Calculated properties

| formula | space group | method | result |
|---|---|---|---|
| Sr3Fe2O4Br2 | I4/mmm | PET-OMat-S (machine-learned potential) | volume of the unit cell (22 atoms) 425.2 Å³ |
| TaNbPd3 | Cmcm | PBEsol | volume of the unit cell 310.9 Å³; number of formula units Z 4; volume per atom 15.55 Å³ |
| CoPt6Si | P4/mmm | SevenNet-0 (machine-learned potential) | volume of the unit cell (8 atoms) 119.5 Å³; volume per atom 14.94 Å³ |
| HgZn6Ga2S9Cl2 | Imm2 | r2SCAN+rVV10 | volume of the unit cell 851.6 Å³; number of formula units Z 2 |
| Zn2SSe | Pmmn | MACE-MPA-0 (machine-learned potential) | volume of the unit cell 143.2 Å³; number of atoms in the cell 8 |
| CdZnTe2 | Cm | bond-order (force field) | volume of the unit cell 488.7 Å³; number of formula units Z 4; volume per atom 30.54 Å³ |
| Cu2ZnSiTe2Se2 | P1 | PBEsol | volume of the unit cell 373.3 Å³; number of atoms in the cell 16 |
| Sc3GeS2 | P-3m1 | PET-OMAD-S (machine-learned potential) | volume of the unit cell 108.7 Å³; number of atoms in the cell 6 |
| Zn4Hf3SnO12 | P-1 | r2SCAN | volume of the unit cell (Z = 1) 223.5 Å³; volume per atom 11.18 Å³ |
| wurtzite AlP | P6_3mc | PBEsol | volume of the unit cell 81.85 Å³; number of atoms in the cell 4; volume per atom 20.46 Å³ |
| La2YTh | P4/mmm | PBEsol | volume of the unit cell 128.7 Å³; number of atoms in the cell 4 |
| RbF | F-43m | r2SCAN | volume of the unit cell (8 atoms) 239.3 Å³ |